At the r²SCAN+U fit to orders level, NbVF6 (P-1) shows a spin stiffness D (fit to magnetic orderings) of 38 meV Å².
According to r²SCAN+U fit to orders, CrMoO4 (Cmmm, #65) has a spin stiffness D (fit to magnetic orderings) of 136 meV Å².